compound	space group	case	method	remark	result
ZB GaAs	-	carbon in an interstitial position (C_i)	r2SCAN with HSE06 band edges	-	E_ZPL (electron capture, initial charge +1) 0.99 eV; average phonon energy for electron capture in charge state +1 9 meV; classical energy barrier to non-radiative electron capture by the defect in charge state +1 0.01 eV
C	Fd-3m	In on C's site	DD-RSH-CAM	-	E_ZPL (electron capture, initial charge 0) 3.75 eV; average phonon energy for electron capture in charge state 0 137 meV
SrHfSi3O9	P-6c2	Gd on Sr's site	r2SCAN with HSE06 band edges	-	0–0 transition energy for hole capture starting from charge state 0 5.42 eV; relaxation energy for hole capture in charge state 0 0.86 eV; avg. phonon energy (h⁺ capture at q = 0) 74 meV; S (Huang–Rhys, lower bound) for h⁺ capture at q = 0 11.7; peak photon energy emitted if hole capture by the 0 charge state is radiative 4.56 eV
Ba2YGaTe5	Cmc21	Te vacancy, site 4a at 0 0.5 0.92	r2SCAN+rVV10 with HSE06 band edges	further charges may be stable	E_ZPL (electron capture, initial charge +2) 0.59 eV; relaxation energy E_rel (electron capture, initial charge +2) 0.40 eV; average phonon energy for electron capture in charge state +2 10 meV; Huang–Rhys factor (lower bound) for electron capture in the +2 charge state 39.6; classical energy barrier to non-radiative electron capture by the defect in charge state +2 0.02 eV
HfS2	R-3m	phosphorus substituting for sulfur (PS), 6c (0, 0, 0.38)	r2SCAN+rVV10 with HSE06 band edges	further charges may be stable	E_ZPL (electron capture, initial charge 0) 1.16 eV; relaxation energy E_rel (electron capture, initial charge 0) 0.52 eV; average phonon energy for electron capture in charge state 0 24 meV; luminescence band maximum for radiative capture of an electron by the defect with charge 0 0.64 eV
ordered AgCd0.5Zn1.5GaS4	P1	sulfur vacancy (VS), Wyckoff position 1a (0.39, 0.01, 0.01)	r2SCAN with HSE06 band edges	further charges may be stable	0–0 transition energy for hole capture starting from charge state +1 1.51 eV; classical barrier ΔEb for non-radiative hole capture in the +1 charge state 0.00 eV
6H-ZnS	-	iron substituting for zinc (FeZn), 2b position, fractional coordinates 1/3, 2/3, 0.83	HSE06 hybrid DFT	-	E_ZPL (electron capture, initial charge +1) 2.78 eV; relaxation energy E_rel (electron capture, initial charge +1) 0.34 eV; average phonon energy for electron capture in charge state +1 38 meV; luminescence band maximum for radiative capture of an electron by the defect with charge +1 2.44 eV
Rb2SrThS4	P2/m	rubidium-on-strontium antisite defect (RbSr)	r2SCAN+rVV10 with HSE06 band edges	further charges may be stable	E_ZPL (electron capture, initial charge 0) 2.39 eV; relaxation energy E_rel (electron capture, initial charge 0) 0.67 eV; average phonon energy for electron capture in charge state 0 21 meV; Huang–Rhys factor (lower bound) for electron capture in the 0 charge state 31.1; classical energy barrier to non-radiative electron capture by the defect in charge state 0 1.12 eV; luminescence band maximum for radiative capture of an electron by the defect with charge 0 1.73 eV